First-principles data

Sc2O3 (space group R-3, No. 148) by SCAN+rVV10 => cell volume V (hexagonal axes) 368.3 Å³, number of formula units Z 6
Li5InF8 (space group I-4m2, No. 119) by DFT (PBEsol) => unit cell volume (28 atoms) 266.4 Å³
AuCu3-type LaSn3 by rev-vdW-DF2 => cell volume V 115.9 Å³, number of atoms in the cell 4
GaAsO4 (space group P21/c, No. 14) by SevenNet-l3i5 (machine-learned potential) => conventional cell volume 119.9 Å³, number of formula units Z 2
CrSb2 (space group Pnnm) by DFT (PBE) => conventional cell volume 138.3 Å³, number of formula units Z 2
YTc3Si (space group P4/nmm, No. 129) by r2SCAN+rVV10 => unit cell volume 170.9 Å³, number of formula units Z 2, volume per atom 17.09 Å³
Ca2YZn4Ge4 (space group Immm, No. 71) by r2SCAN meta-GGA => unit cell volume (Z = 2) 438.0 Å³, volume per atom 19.91 Å³
Ba3TiO5 (space group I4/mcm, No. 140) by DFT (PBE) => cell volume 660.4 Å³, number of atoms in the cell 36, volume per atom 18.34 Å³
BaSrHfZrO6 (space group Pmmm) by vdW-DF2 => unit-cell volume 153.9 Å³, number of atoms in the cell 10
YAl2Ge2 (space group P-3m1) by PET-OMAD-S (machine-learned potential) => conventional cell volume (5 atoms) 101.7 Å³
CdIn2S4 (space group P-3m1, No. 164) by HSE06+D3 => cell volume V (Z = 2) 331.5 Å³
EuO(OH) (space group R3m, No. 160) by r2SCAN+rVV10 => cell volume (hexagonal axes) 160.2 Å³, number of atoms in the cell 12
KIr2Ga2 (space group I4/mmm, No. 139) by r2SCAN meta-GGA => conventional cell volume (10 atoms) 190.9 Å³
ZrNb3C4 (space group Pm-3m, No. 221) by r2SCAN meta-GGA => cell volume V 93.20 Å³, number of formula units Z 1
FeNi24Ga7 (space group Pm-3m, No. 221) by r2SCAN meta-GGA => cell volume V (Z = 1) 353.6 Å³
Sc2BiSbSe6 (space group Cm, No. 8) by PET-OMat-S+D3(BJ) (machine-learned potential) => conventional cell volume 503.9 Å³, number of formula units Z 2
Sn3WSSe7 (space group Pm, No. 6) by r2SCAN+rVV10 => unit-cell volume (Z = 1) 298.9 Å³, volume per atom 24.91 Å³
Sr2ZnPBi (space group P21/m, No. 11) by r2SCAN meta-GGA => unit-cell volume (10 atoms) 311.2 Å³, volume per atom 31.12 Å³
BeCu2GeTe4 (space group I-42m) by PET-OMAD-S (machine-learned potential) => unit cell volume (16 atoms) 404.0 Å³
Ga6AlP6Sb (space group R3m, No. 160) by PET-OMat-S (machine-learned potential) => conventional cell volume (hexagonal axes, Z = 3) 924.5 Å³
cubic SbK3 by r2SCAN meta-GGA => cell volume (16 atoms) 605.2 Å³
Li2Sc2Zr2Pt5 (space group I4/mmm, No. 139) by r2SCAN meta-GGA => conventional cell volume (22 atoms) 380.4 Å³
Ba2GeS4 (space group Pnma) by r2SCAN+rVV10 => unit cell volume (Z = 4) 751.8 Å³, volume per atom 26.85 Å³
AlInGa2O6 (space group P-3m1, No. 164) by SevenNet-0+D3(BJ) (machine-learned potential) => volume of the conventional unit cell 107.9 Å³, number of atoms in the cell 10
Ga2BNAs2 (space group Cm, No. 8) by HSEsol => unit cell volume (12 atoms) 184.0 Å³
YGa3Cu4O8 (space group C2/m, No. 12) by SevenNet-l3i5 (machine-learned potential) => unit cell volume (32 atoms) 396.2 Å³, volume per atom 12.38 Å³
BaNi2Ge2 (space group I4/mmm, No. 139) by r2SCAN+rVV10 => cell volume (10 atoms) 199.3 Å³
KInS2 (space group I-42d, No. 122) by DFT (PBEsol) => cell volume (16 atoms) 453.0 Å³
TaMoCo2 (space group Cmmm, No. 65) by PET-OMat-S (machine-learned potential) => unit-cell volume 108.1 Å³, number of formula units Z 2
HfZrSe4 (space group P4/nbm, No. 125) by DFT (PBEsol) => unit cell volume 277.4 Å³, number of formula units Z 2
GaAl3N4 (space group P3m1, No. 156) by r2SCAN meta-GGA => unit-cell volume 85.20 Å³, number of formula units Z 1, volume per atom 10.65 Å³
In8Al16O35(CO) (space group P1, No. 1) by r2SCAN meta-GGA => conventional cell volume (61 atoms) 610.0 Å³